First-principles data

Calculations on Ti₃S₃Se₂Te (P3m1) with LDA yield a density of states within about 0.2 eV of the Fermi level of 0.648 states/eV per atom. Calculations on chromium diboride (CrB₂) (R3̄m) (+2.4% biaxial strain in the (10-10) plane) with HSE06 yield a density of states within about 0.2 eV of the Fermi level of 0.213 states/eV per atom. With HSE06, we obtain for Sc₃CoIn₂ (P4/mmm) (+2.4% biaxial strain in the (110) plane) a density of states within about 0.2 eV of the Fermi level of 0.266 states/eV per atom, a largest spin moment on one atom of 1.831 μB and a mean in-plane stress, positive in tension of 3.472 GPa. With PBEsol, we obtain for Ti₃Mo₂Al (P4/mmm) (at 12 GPa) a density of states within about 0.2 eV of the Fermi level of 0.988 states/eV per atom.